DFT results

compound; symmetry; theory; lattice contribution to the thermal conductivity at 300 K, maximized over direction (Boltzmann equation, r2SCAN functional) [W m⁻¹ K⁻¹]; relative increase in r²SCAN κ_lat at T = 300 K on removing phonon-isotope scattering [%]
AgAlTe2; I-42d; r²SCAN; 1.67; 0.34